compound & symmetry & system & functional & work function φ [eV] \\
\hline
AlCu3 (110) surface & P4/mmm & outermost layer 2 Cu, subsurface CuAl & DFT (r2SCAN) & 4.4 \\